Crystal; Space group; experimental value; Functional; Remark; Pugh ratio (K/G); Longitudinal sound velocity [km/s]; Shear-wave speed c_s [km/s]; Average speed of sound [km/s]; Debye temp. [K]; κ_ph,min [W/mK]
La3ZnSi2; Pnma, No. 62; -; r²SCAN; metallic, and in good metals electrons carry most of the heat; 1.66; 4.11; 2.38; 2.64; 263; 0.55
Sr2Ca3As4; P21/c; -; r2SCAN+rVV10; -; 1.51; 4.70; 2.79; 3.08; 308; 0.64
InF2; C2/c; -; r²SCAN; -; 1.45; 3.21; 1.92; 2.13; 249; 0.61
As2O3; C2, No. 5; As2O3 (phase not stated): Debye temperature = 140 K (calorimetric); r2SCAN+rVV10; -; 2.27; 2.76; 1.45; 1.63; 190; 0.49
Hf2CoCu; P4/mmm, No. 123; -; r²SCAN; metallic, and in good metals electrons carry most of the heat; 2.24; 4.31; 2.28; 2.55; 299; 0.77
Ni2SbTe3; C2/m, No. 12; -; r²SCAN; metallic, and in good metals electrons carry most of the heat; 2.32; 3.02; 1.58; 1.77; 185; 0.43
PtTe2; P6_3mc, No. 186; -; r2SCAN+rVV10; metallic, and in good metals electrons carry most of the heat; 2.07; 2.88; 1.56; 1.74; 174; 0.38
CaLaRh; R-3m, No. 166; -; r2SCAN+rVV10; metallic, and in good metals electrons carry most of the heat; 2.73; 2.93; 1.45; 1.63; 154; 0.33
C8H6Br2O4; P2_1/c, No. 14; -; r2SCAN+rVV10; -; 2.12; 3.17; 1.71; 1.90; 253; 0.73
ordered In0.5Al0.5N; Pmc2_1, No. 26; -; r²SCAN; -; 2.02; 7.20; 3.93; 4.39; 559; 1.5
V2MoB2; P4/mbm; -; r²SCAN; metallic, and in good metals electrons carry most of the heat; 1.40; 8.86; 5.36; 5.92; 809; 2.3
ZrCo3B; Pm-3m, No. 221; -; r²SCAN; metallic, and in good metals electrons carry most of the heat; 1.97; 6.34; 3.49; 3.89; 512; 1.5
Ti4In; Immm; -; r²SCAN; metallic, and in good metals electrons carry most of the heat; 2.41; 5.46; 2.82; 3.16; 357; 0.89
ZnSeO3; Pnma; -; r²SCAN; -; 2.04; 5.29; 2.88; 3.22; 425; 1.2
ZrTa4Nb5; P4/mmm; -; r²SCAN; metallic, and in good metals electrons carry most of the heat; 3.94; 4.43; 1.93; 2.18; 245; 0.66
MnVO3; P-1; -; r2SCAN+U; -; 2.46; 7.30; 3.75; 4.20; 569; 1.7
VP2O7; C2/c, No. 15; -; r2SCAN+U; -; 0.85; 5.25; 3.55; 3.88; 503; 1.3
TiTa3W4; Immm, No. 71; -; r²SCAN; metallic, and in good metals electrons carry most of the heat; 3.13; 4.53; 2.14; 2.41; 281; 0.75
Au6AlGe2; C2/m, No. 12; -; r²SCAN; metallic, and in good metals electrons carry most of the heat; 6.11; 2.92; 1.07; 1.22; 138; 0.41
Ca3LaSn12; P4/mmm, No. 123; -; r²SCAN; metallic, and in good metals electrons carry most of the heat; 1.90; 3.68; 2.05; 2.28; 227; 0.48
Ca4Au3Ge; Pmm2, No. 25; -; r²SCAN; metallic, and in good metals electrons carry most of the heat; 2.41; 3.43; 1.77; 1.99; 202; 0.45
PtSbSe4; C2/m, No. 12; -; r2SCAN+rVV10; metallic, and in good metals electrons carry most of the heat; 2.36; 2.93; 1.53; 1.71; 176; 0.40
CaRhIrO6; P-31c; -; r²SCAN; -; 2.30; 5.28; 2.77; 3.10; 395; 1.1
Sc8CoCu2; C2/m, No. 12; -; r²SCAN; metallic, and in good metals electrons carry most of the heat; 1.92; 5.42; 3.01; 3.35; 368; 0.86
La2Pd3InGe4; P-4m2, No. 115; -; r²SCAN; metallic, and in good metals electrons carry most of the heat; 2.70; 4.34; 2.16; 2.42; 264; 0.65
Pb3(SeO3)2Cl2; C2/c, No. 15; -; r²SCAN; -; 1.71; 2.94; 1.69; 1.87; 209; 0.49
W2O5; P2/m, No. 10; -; r2SCAN+U; metallic, and in good metals electrons carry most of the heat; 2.65; 6.37; 3.19; 3.58; 448; 1.3
Nb4Zn; Fmmm; -; r²SCAN; metallic, and in good metals electrons carry most of the heat; 2.96; 5.29; 2.55; 2.87; 331; 0.87
FePt6Cu; Fm-3m, No. 225; -; r²SCAN; metallic, and in good metals electrons carry most of the heat; 2.90; 4.42; 2.15; 2.41; 294; 0.81
Sr2MgAg4Ge3; P-4m2, No. 115; -; r²SCAN; metallic, and in good metals electrons carry most of the heat; 2.46; 3.87; 1.99; 2.23; 236; 0.55
Ba2GeAsN; P2_1/m, No. 11; -; r2SCAN+rVV10; -; 1.99; 3.73; 2.05; 2.28; 228; 0.49
CuFe3(PO4)4; Pm, No. 6; -; r2SCAN+U; -; 1.23; 5.70; 3.56; 3.92; 514; 1.4